- rhombohedral Nb3Si(PO4)6 (space group R3): HSE max abs(m) in Nb atomic spheres 0.48 μB
- rhombohedral Li8HfO6 (space group R-3): r2SCAN shifted to the HSE06 gap energy at which direct absorption first reaches 1 per micrometre 7.45 eV, calculated offset of the absorption onset above the band gap 0.31 eV, energy at which direct absorption first reaches 10 per micrometre 7.54 eV, direct absorption coefficient at 589 nm 0.00 per μm, ideal solar cell efficiency for a 0.5 μm thick absorber with direct absorption only 0.0 %
- CrFe2Co (space group I-4m2): MACE-MPA-0 (machine-learned potential) bulk modulus 135 GPa
- triclinic C30H48O2 (space group P-1): r2SCAN+rVV10 volume 8 Å^3/atom